| crystal | symmetry | theory | result |
|---|---|---|---|
| YSc₅Ga₆O₁₈ | P3, trigonal | PBEsol | unit-cell volume 332.2 Å³; number of atoms in the cell 30 |
| Pt₈Bi | C2/m, monoclinic | PET-OMat-S (machine-learned potential) | unit-cell volume (Z = 2) 299.3 Å³ |
| Zn₃MnO₄ | Pmn2₁, orthorhombic | r2SCAN+U | unit-cell volume 195.5 Å³; number of formula units Z 2 |
| Y2C electride | R-3m | r2SCAN+rVV10 | unit-cell volume (hexagonal axes) 206.5 Å³; number of atoms in the cell 9 |
| PdPt5Ge3 | Amm2 | PBE | unit-cell volume 285.8 Å³; number of formula units Z 2 |
| ScCr₂As₂ | P-3m1, trigonal | r2SCAN+rVV10 | unit-cell volume 1382 Å³; number of atoms in the cell 80 |
| CoIrSe₆ | P-1, triclinic | r2SCAN | unit-cell volume 157.9 Å³; number of atoms in the cell 8 |
| In₂TeS₄ | I4/m, tetragonal | PBEsol | unit-cell volume (14 atoms) 355.0 Å³ |
| SrAu₂ | P6/mmm, hexagonal | r2SCAN | unit-cell volume (3 atoms) 76.35 Å³; volume per atom 25.45 Å³ |
| Cs₂Ni₃Se₄ | Fmmm, orthorhombic | r2SCAN | unit-cell volume 978.5 Å³; number of atoms in the cell 36 |
| ScInCr₂O₈ | P-3m1, trigonal | PBEsol | unit-cell volume (Z = 1) 189.8 Å³ |
| ordered Sn₀.₂₅Ge₀.₂₅Si₀.₅O₂ | Imm2, orthorhombic | PBEsol | unit-cell volume (24 atoms) 225.0 Å³; volume per atom 9.375 Å³ |
| AgCdVO₄ | Cmcm, orthorhombic | r2SCAN | unit-cell volume 396.2 Å³; number of formula units Z 4 |
| Co₄Pd₄Zn | I4/mmm, tetragonal | r2SCAN | unit-cell volume (18 atoms) 236.9 Å³; volume per atom 13.16 Å³ |
| AsScSeTe₂ | R3m, rhombohedral | LDA | unit-cell volume (hexagonal axes) 378.6 Å³; number of atoms in the cell 15 |
| LuScP2O8 | I-4m2 | PBEsol | unit-cell volume 263.4 Å³; number of formula units Z 2 |